Compound  Space group  System  Method  Remark  Result
AgCa2Pt3  R-3m  -  HSE06 hybrid DFT  -  energy of formation -0.81 eV per atom
AuIr3  R-3m  -  G₀W₀@r²SCAN  -  lifetime of electrons at 2 eV by G0W0 3.8 fs; inelastic mean free path of electrons at 2 eV by G0W0 4.4 nm; inelastic mean free path of electrons at 5 eV by G0W0 2.57 nm; lifetime of holes at 2 eV by G0W0 4.2 fs; inelastic mean free path of holes at 2 eV by G0W0 2.0 nm
Bi6CaO20V4  P-1  Bi_Ca defect  r²SCAN with HSE06 band edges  further charges may be stable  transition level above valence band (+1/0) 3.02 eV; transition level below conduction band (+1/0) 0.96 eV
CuO2Tl  Cmcm  -  HSE06 hybrid DFT  -  calculated band gap 1.27 eV
a-Se0.87Ge0.08In0.05  -  -  r2SCAN meta-GGA  a learned potential made the glass  static dielectric constant 9.952
Ge15RhSe8Te8(1-11) surface  P1  -  r2SCAN meta-GGA  -  surface energy 0.18 J/m²
Y6AlSi2  Immm  -  r2SCAN meta-GGA  -  plasma frequency 1.33 eV; rms Fermi velocity 1.74 ×10⁵ m/s; resistivity times mean free path 52.2 ×10⁻¹⁶ Ω m²; lowest plasma frequency 1.22 eV; highest plasma frequency 1.39 eV; resistivity times mean free path along best axis 50.2 ×10⁻¹⁶ Ω m²
AlGaLaZn2  Imm2  -  r2SCAN meta-GGA  -  lattice constant a 4.244 Å; lattice constant b 4.260 Å; lattice constant c 10.85 Å; density 6.206 g/cm³; mean distance to the nearest neighbour 2.667 Å; shortest distance from Ga to its first shell of neighbours 2.493 Å